First-principles data

At the r²SCAN+rVV10 level, SrPbHf2O6 (R3) shows a volume of the unit cell (hexagonal axes) of 411.9 Å³ and a number of formula units Z of 3. At the rev-vdW-DF2 level, BiSH (P3m1) shows a volume of the unit cell (3 atoms) of 54.52 Å³. According to PBE, GeInSbS4 (I-4m2) has a volume of the unit cell of 318.8 Å³ and a number of formula units Z of 2. At the PET-OMAD-S (machine-learned potential) level, fluorite-type PtSn2 (Fm-3m) shows a volume of the unit cell (12 atoms) of 268.2 Å³.